First-principles data

According to DFT-r2SCAN, monoclinic Fe$_8$Co$_2$Si (C2/m, #12) has a volume of the unit cell of 250.8 Å³ and a number of formula units Z of 2.
At the r2SCAN+rVV10 level, monoclinic Na$_3$LaPu$_2$Te$_6$ (C2/m, #12) shows a volume of the conventional unit cell (Z = 2) of 792.5 Å³.
At the optB88-vdW level, cubic perovskite PbSnO$_3$ (Pm$\bar{3}$m, #221) shows a unit-cell volume of 69.11 Å³ and a number of formula units Z of 1.
According to vdW-DF, ZnSiO3 (Cmcm) has a volume of the conventional unit cell (20 atoms) of 178.9 Å³.